DFT results

Task: estimate the r2SCAN result for V2CrMn (F-43m).
Answer: ⟨μ_spin(Cr)⟩ including induced moments 2.35 μB and ⟨μ_spin(Mn)⟩ including induced moments 2.62 μB